| crystal | space group | system | experimental value | method | remark | result |
|---|---|---|---|---|---|---|
| Sr6Al2Bi | Immm | - | - | r2SCAN | - | electronic DOS at the Fermi energy 0.48 per eV per atom |
| Sr5Ga5Bi | P-6m2 | - | - | r2SCAN | - | ε2^inter(0.5 eV) 26; ε2^inter(0.75 eV) 22; ε2^inter(1 eV) 19; ε2^inter(1.25 eV) 29; ε2^inter(1.5 eV) 33; ε2^inter(2 eV) 22 |
| XeF2 | I4/mmm | +0.75% uniaxial strain along [001] | - | r2SCAN+D3(BJ) | - | electron effective mass 1.52 m₀ |
| BaIn2O4 | Pnma | at 300 K | - | r2SCAN | - | phonon frequency at which cumulative κ_lat reaches 50% of the total 63 cm⁻¹; phonon frequency at which cumulative κ_lat reaches 90% of the total 149 cm⁻¹ |
| KNa2As | Fm-3m | - | - | HSE12 | - | wavenumber of the lowest-lying optical phonon at the Brillouin zone centre (negative if imaginary) 102.9 cm⁻¹ |
| NiAl | C2/m | - | NiAl (CsCl structure, Pm-3m): band gap 0 eV (metallic, no gap) | r2SCAN | - | calculated energy gap 0.00 eV |
| ZnHfN2 | P3m1 | - | - | the study of doping limits (r2SCAN, against HSE06's band edges) | - | depth of the n-type pinning level below the bottom of the conduction band 1.101 eV; p-type pinning energy relative to the VBM 1.19 eV |
| Sr3CuTa2O9 | C2/m | - | - | r2SCAN+U | - | zz component of the Cu electric-field-gradient tensor in its principal axis system -20.6 ×10²¹ V/m²; η of the EFG at Cu 0.03; magnitude of the Cu quadrupole coupling constant 110 MHz; Cu NQR frequency ν_NQR (highest line) 54.8 MHz; zz component of the Ta electric-field-gradient tensor in its principal axis system -3.60 ×10²¹ V/m²; η of the EFG at Ta 0.56 |
| Fe4Pt3Ni5 | Pm | neutral vacancy on the Fe sublattice (VFe) (next to 2 Fe, 6 Ni and 4 Pt), 24-atom cell | - | PBEsol | - | avg. 1NN radial relaxation around the defect (+ outward, − inward) -0.018 Å; largest host-atom relaxation distance 0.073 Å |
| Y2Sc5Zr | Pbam | - | - | r2SCAN | - | E_f 0.11 eV/atom |
| Rb3USe4 | P2/c | - | - | r2SCAN+rVV10 | - | magnitude of the U spin magnetic moment with spin-orbit coupling 1.21 μB |
| InMoF6 | Fm-3m | - | - | r2SCAN+U | - | mean atomic volume 17.6 Å^3/atom |
| C12H12Br2N8 | C2/c | - | - | r2SCAN+rVV10 shifted to the HSE06 gap | - | direct absorption onset at α = 1 μm⁻¹ 4.31 eV; calculated excess of the optical onset over the energy gap 0.14 eV; direct absorption onset at α = 10 μm⁻¹ 4.53 eV; direct-transition absorption coefficient α(589 nm) 0.00 per μm; ideal PCE at 0.5 μm absorber thickness (direct transitions only) 0.0 % |
| PuPO | Cmcm | - | - | r2SCAN | - | dNN(P–P) 2.23 Å; minimum Pu–O interatomic distance 2.30 Å |
| Ni2AuAl | P4/mmm | - | - | r2SCAN | - | volume-normalized absorption cross section of a small nanosphere in water (400–700 nm) 17 μm²/μm³; volume-normalized absorption cross section of a small nanosphere in water (700–1350 nm) 3.0 μm²/μm³ |
| InGa2N3 | Cc | - | - | r2SCAN + SOC | The undoped crystal's own electrons and holes change the coefficient by 10 μV/K or more up to 10¹⁸ per cm³ at 900 K, and the second set's often at heavier doping and lower temperature too. Those values hang on the gap, and on giving electrons and holes the same relaxation time. r2SCAN usually makes a gap too narrow. HSE06 gives these bands a gap of 1.92 eV | undoped Seebeck coefficient along the best-conducting direction at 900 K -438 μV/K; intrinsic S at T = 900 K along the principal axis with the second-largest σ -445 μV/K; thermoelectric power of the undoped crystal along its least conducting principal axis at 900 K -483 μV/K |
| BaSrTe2 | P4/mmm | - | - | HSE06 | - | calculated energy gap 2.35 eV |
| Mn4P6ON12 | I-43m | at 600 K | - | r2SCAN | - | phonon frequency at which cumulative κ_lat reaches 50% of the total 66 cm⁻¹; phonon frequency at which cumulative κ_lat reaches 90% of the total 204 cm⁻¹ |
| PtCuPTe2 | Cmc21 | - | - | PET-OMAD-S (machine-learned potential) | - | wavenumber of the lowest-lying optical phonon at the Brillouin zone centre (negative if imaginary) 44.01 cm⁻¹ |
| cation-ordered rock-salt Li3NbO4 | - | substitutional Er impurity at the Li site (ErLi) | - | r2SCAN with HSE06 band edges | further charges may be stable | spectral width of the emission at T = 300 K (h⁺ capture, initial q = +1) 0.72 eV |
| Ti4SnC2Te | P-6m2 | - | - | r2SCAN | - | volume-normalized absorption cross section of a small nanosphere in water (400–700 nm) 15 μm²/μm³; volume-normalized absorption cross section of a small nanosphere in water (700–1350 nm) 6.2 μm²/μm³ |
| Ba3Ta2O7 | I4/mmm | (001) surface plane, sites: 1 | - | RPA, on RPBE's structures | - | adsorption energy ΔE_ads of H at the random-phase approximation (RPA) level -0.35 eV |
| RhTe6Cl3 | R-3c | - | - | r2SCAN+rVV10 shifted to the HSE06 gap | - | calculated excess of the optical onset over the energy gap 0.15 eV; direct absorption onset at α = 10 μm⁻¹ 2.19 eV; direct-transition absorption coefficient α(589 nm) 5.6 per μm; ideal PCE at 0.5 μm absorber thickness (direct transitions only) 23.4 % |
| MnBPO | Pmc21 | - | - | r2SCAN+U and HSE06 | - | ν of the strongest IR band 945 cm⁻¹; maximum IR mode intensity 1343 km/mol; sum of IR intensities 3883 km/mol; maximum polar-mode LO frequency ωLO 1043 cm⁻¹ |